Crystal & Symmetry & Case & Theory & Cubic force at classical thermal amplitudes (% of harmonic) & Percentage contribution of four-phonon processes to the scattering of heat-carrying phonons & off-diagonal contribution to lattice thermal conductivity in percent \\
\hline
half-Heusler LuNiBi & F-43m & at 300 K & r2SCAN meta-GGA & 15 & 7 & 1 \\